trigonal TiCl3 (No. 144)
functional: DFT-HSE06
calculated monolayer band gap: 2.83 eV

cubic Pd2PtSn (No. 216)
functional: DFT-r2SCAN
CIELAB lightness: 78
CIELAB a*: 3
b* (CIELAB color): 11
CIELAB chroma C*: 11